{"formula": "α-Mg₂V₂O₇", "case": "aluminum on the magnesium site, reduced coordinates (0.15, 0.12, 0.46), position 4e", "xc": "r²SCAN with HSE06 band edges", "remark": "further charges may be stable", "donor level (+/0) above E_v [eV]": 3.75, "donor level (+/0) below E_c [eV]": 1.04}
{"formula": "2H-MoS₂", "case": "carbon on the sulfur site paired with carbon on the sulfur site", "xc": "HSE", "acceptor level (0/-) above E_v [eV]": 0.35, "acceptor level (0/-) below E_c [eV]": 1.09, "double acceptor level (-/2-) above E_v [eV]": 0.87, "double acceptor level (-/2-) below E_c [eV]": 0.57}
{"formula": "olivine-type Mg₂GeS₄", "case": "sulfur vacancy, 8d site (0.17, 0.52, 0.25)", "xc": "HSE", "remark": "further charges may be stable", "double donor level (2+/+) above E_v [eV]": 1.11, "double donor level (2+/+) below E_c [eV]": 2.38, "donor level (+/0) above E_v [eV]": 1.18, "donor level (+/0) below E_c [eV]": 2.32}
{"formula": "ZnPtF₆ (zinc platinum fluoride)", "sg": "R3̄, no. 148", "case": "sulfur on the fluorine site", "xc": "HSE", "double donor level (2+/+) above E_v [eV]": 0.08, "double donor level (2+/+) below E_c [eV]": 4.28, "donor level (+/0) above E_v [eV]": 1.37, "donor level (+/0) below E_c [eV]": 2.99, "acceptor level (0/-) above E_v [eV]": 3.66, "acceptor level (0/-) below E_c [eV]": 0.70}
{"formula": "Cd2SiAs4", "sg": "Pnma", "case": "Sn on As's site, site 4c at 0.11 0.25 0.43", "xc": "r²SCAN with HSE06 band edges", "acceptor level (0/-) above E_v [eV]": 0.02, "acceptor level (0/-) below E_c [eV]": 0.75}
{"formula": "Cu₂ZnGeSe₂S₂", "sg": "Pmn2₁, no. 31", "case": "nitrogen on the sulfur site, on the 2a site, fractional coordinates 0, 0.34, 0.11", "xc": "r²SCAN with HSE06 band edges", "acceptor level (0/-) above E_v [eV]": 0.10, "acceptor level (0/-) below E_c [eV]": 1.36}
{"formula": "distorted-rutile NbO₂", "sg": "I4₁/a, no. 88", "case": "oxygen vacancy, 16f site at (0.12, 0.01, 0.26)", "xc": "HSE", "remark": "further charges may be stable; The perfect crystal gains by a distortion that a defect or a carrier set off in another calculation, so it is probably unstable at 0 K, and these numbers are for the undistorted form", "double donor level (2+/+) above E_v [eV]": 0.48, "double donor level (2+/+) below E_c [eV]": 1.01, "donor level (+/0) above E_v [eV]": 0.81, "donor level (+/0) below E_c [eV]": 0.68, "acceptor level (0/-) above E_v [eV]": 1.31, "acceptor level (0/-) below E_c [eV]": 0.18}
{"formula": "LaAsO4", "sg": "I41/a", "case": "Cl on O's site", "xc": "HSE", "transition level (+/-) above E_v [eV]": 4.14, "transition level (+/-) below E_c [eV]": 2.13}
{"formula": "Zn₂WO₄ (zinc tungsten oxide)", "sg": "C2/c, no. 15", "case": "rhenium on the tungsten site", "xc": "r²SCAN with HSE06 band edges", "triple acceptor level (2-/3-) above E_v [eV]": 1.57}
{"formula": "SnNb2O6", "sg": "C2/c", "case": "interstitial O", "xc": "r²SCAN with HSE06 band edges", "remark": "further charges may be stable", "transition level (0/2-) above E_v [eV]": 1.53, "transition level (0/2-) below E_c [eV]": 0.97}
{"formula": "InGaO₃ (indium gallium oxide)", "sg": "R3̄, no. 148", "case": "indium vacancy", "xc": "r²SCAN with HSE06 band edges", "remark": "further charges may be stable", "double donor level (2+/+) above E_v [eV]": 1.26, "double donor level (2+/+) below E_c [eV]": 2.16, "transition level (+/2-) above E_v [eV]": 1.70, "transition level (+/2-) below E_c [eV]": 1.71, "triple acceptor level (2-/3-) above E_v [eV]": 2.27, "triple acceptor level (2-/3-) below E_c [eV]": 1.15}
{"formula": "wurtzite GaN", "sg": "P6₃mc, no. 186", "case": "oxygen on the nitrogen site paired with interstitial fluorine", "xc": "r²SCAN", "remark": "O_N–F_i(+2) can rearrange into a lower defect", "transition level (2+/0) above E_v [eV]": -0.49}
{"formula": "Ba₆SrZr(BO₃)₆", "sg": "R3̄, no. 148", "case": "terbium on the strontium site", "xc": "HSE", "remark": "further charges may be stable; 4f levels left out", "donor level (+/0) above E_v [eV]": 5.14, "donor level (+/0) below E_c [eV]": 0.74}
{"formula": "Ag₂HgSiS₄", "sg": "I4̄2m, no. 121", "case": "antisite sulfur on the silicon sublattice", "xc": "r²SCAN with HSE06 band edges", "double acceptor level (-/2-) above E_v [eV]": 1.30, "double acceptor level (-/2-) below E_c [eV]": 0.23}
{"formula": "Ca₆Bi₂AsP", "sg": "P2₁/c, no. 14", "case": "arsenic vacancy", "xc": "DD-RSH-CAM", "triple donor level (3+/2+) above E_v [eV]": 0.06, "triple donor level (3+/2+) below E_c [eV]": 1.42, "double donor level (2+/+) above E_v [eV]": 0.70, "double donor level (2+/+) below E_c [eV]": 0.79, "donor level (+/0) above E_v [eV]": 1.49, "donor level (+/0) below E_c [eV]": 0.00}
{"formula": "wollastonite-2M (CaSiO₃)", "case": "phosphorus on the silicon site, reduced coordinates (0.23, 0.16, 0.91), position 4e", "xc": "r²SCAN with HSE06 band edges", "transition level (+/-) above E_v [eV]": 5.16, "transition level (+/-) below E_c [eV]": 1.55}
{"formula": "LaCuHf₂N₄ (lanthanum copper hafnium nitride)", "sg": "Cmcm, no. 63", "case": "copper vacancy", "xc": "HSE", "acceptor level (0/-) above E_v [eV]": 0.00, "acceptor level (0/-) below E_c [eV]": 1.01}
{"formula": "monoclinic ZrO₂", "sg": "P2₁/c, no. 14", "case": "fluorine on the oxygen site paired with gallium on the zirconium site", "xc": "r²SCAN", "remark": "the host may rearrange around F_O–Ga_Zr(+2)", "double donor level (2+/+) above E_v [eV]": -0.28}
{"formula": "zinc-blende AlP", "sg": "F4̄3m, no. 216", "case": "cobalt on the aluminum site", "xc": "HSE", "acceptor level (0/-) above E_v [eV]": 0.58, "acceptor level (0/-) below E_c [eV]": 1.71}
{"formula": "MgGaF₅ (magnesium gallium fluoride)", "sg": "C222₁, no. 20", "case": "silicon on the gallium site", "xc": "r²SCAN with HSE06 band edges", "remark": "further charges may be stable", "donor level (+/0) above E_v [eV]": 6.52, "donor level (+/0) below E_c [eV]": 1.81}
{"formula": "HfZrO₄ (hafnium zirconium oxide)", "sg": "Cmmm, no. 65", "case": "indium on the zirconium site", "xc": "r²SCAN with HSE06 band edges", "remark": "further charges may be stable", "acceptor level (0/-) above E_v [eV]": 0.63, "acceptor level (0/-) below E_c [eV]": 4.67}
{"formula": "amorphous La₀.₁₈₁₈Si₀.₁₈₁₈O₀.₆₃₆₄", "case": "platinum on the silicon site, site-averaged", "xc": "r²SCAN", "remark": "the same calculation in HSE06 failed its lab check; a learned potential made the glass", "donor level (+/0) above E_v [eV]": 0.55, "acceptor level (0/-) above E_v [eV]": 1.33, "double acceptor level (-/2-) above E_v [eV]": 1.87, "triple acceptor level (2-/3-) above E_v [eV]": 3.25, "transition level (3-/4-) above E_v [eV]": 2.82, "transition level (0/2-) above E_v [eV]": 1.60}
{"formula": "PX-phase PbTiO₃", "case": "lead self-interstitial", "xc": "r²SCAN with HSE06 band edges", "remark": "further charges may be stable", "double donor level (2+/+) above E_v [eV]": 2.22, "double donor level (2+/+) below E_c [eV]": 1.29, "donor level (+/0) above E_v [eV]": 2.71, "donor level (+/0) below E_c [eV]": 0.81}
{"formula": "tri-α-PbO2-type ZnTa₂O₆", "case": "tantalum self-interstitial", "xc": "DD-RSH-CAM", "remark": "further charges may be stable", "transition level (5+/3+) above E_v [eV]": 4.16, "transition level (5+/3+) below E_c [eV]": 1.60, "transition level (3+/+) above E_v [eV]": 4.70, "transition level (3+/+) below E_c [eV]": 1.05, "donor level (+/0) above E_v [eV]": 5.04, "donor level (+/0) below E_c [eV]": 0.72}